Calculated properties

We ran N12 on Ti₂AlAg [P4/mmm] and found that its unit-cell volume is 64.81 Å³ and its number of formula units Z is 1.

When TaGe2 [P6222] is calculated with GGA-PBEsol, the cell volume V is 142.3 Å³, the number of formula units Z is 3 and the volume per atom is 15.81 Å³.

We ran GGA-PBE on fcc tungsten and found that its cell volume is 65.64 Å³ and its number of atoms in the cell is 4.

We ran r2SCAN+D4 on SbOCl9 [R3] and found that its conventional cell volume (hexagonal axes) is 877.5 Å³ and its number of formula units Z is 3.

We ran r2SCAN+rVV10 on Ge2TaSe4 [P63/mmc] and found that its cell volume V (14 atoms) is 313.9 Å³.

When W3MnB4 [Pmm2] is calculated with r²SCAN, the unit cell volume (8 atoms) is 79.60 Å³ and the volume per atom is 9.950 Å³.

When MgLaAgSn₂ [I4̄m2] is calculated with optB88-vdW, the cell volume (Z = 2) is 261.0 Å³.

When SrPtAs [P-6m2] is calculated with GGA-PBEsol, the volume of the unit cell is 69.23 Å³ and the number of formula units Z is 1.

We ran BEEF-vdW on LuAg₄ [I4/m] and found that its volume of the conventional unit cell (10 atoms) is 198.6 Å³.

When Hf₃ZrC₂ [R3̄m] is calculated with r²SCAN, the volume of the conventional unit cell (hexagonal axes) is 600.8 Å³ and the number of formula units Z is 6.

When Rb₂LiTlI₄ [P2/m] is calculated with LDA, the cell volume (8 atoms) is 305.8 Å³.

When Sc₄AsS₃ [I4/mmm] is calculated with r²SCAN, the unit cell volume is 295.4 Å³ and the number of formula units Z is 2.

We ran r²SCAN on Hf₂NbCu [P4/mmm] and found that its unit cell volume is 73.36 Å³ and its number of formula units Z is 1.

We ran mBEEF on KMg₃CdP₃ [Pmm2] and found that its unit-cell volume is 191.4 Å³ and its number of formula units Z is 1.

We ran r²SCAN on RbIn₄ [I4/mmm] and found that its conventional cell volume is 311.5 Å³, its number of atoms in the cell is 10 and its volume per atom is 31.15 Å³.

When sulvanite copper niobium sulfide [P4̄3m] is calculated with GGA-PBE, the cell volume is 170.5 Å³, the number of formula units Z is 1 and the volume per atom is 21.31 Å³.

We ran r²SCAN on Ca2AuSi3 [P6/mmm] and found that its unit-cell volume (Z = 2) is 254.9 Å³ and its volume per atom is 21.24 Å³.

We ran r²SCAN on Rb₂LiNiF₆ [I4/mmm] and found that its cell volume V is 267.8 Å³, its number of atoms in the cell is 20 and its volume per atom is 13.39 Å³.

When La₂Ni₂Al [Immm] is calculated with MS-B86bl, the volume of the unit cell (Z = 2) is 206.3 Å³ and the volume per atom is 20.63 Å³.

When GaAlNBi [Pmm2] is calculated with GGA-PBEsol, the volume of the conventional unit cell (Z = 1) is 77.51 Å³.

We ran AM05 on Cs2P3 [Fmmm] and found that its conventional cell volume is 1444 Å³ and its number of formula units Z is 8.

We ran r2SCAN+rVV10 on Bi₃W₂SbO₁₂ [P1] and found that its cell volume V is 241.9 Å³, its number of atoms in the cell is 18 and its volume per atom is 13.44 Å³.

We ran GGA-PBE on In₂Ga₃AlSb₆ [P3m1] and found that its volume of the conventional unit cell (12 atoms) is 386.5 Å³ and its volume per atom is 32.21 Å³.

We ran revPBE on LaInPb [I41md] and found that its cell volume V is 405.8 Å³, its number of formula units Z is 4 and its volume per atom is 33.82 Å³.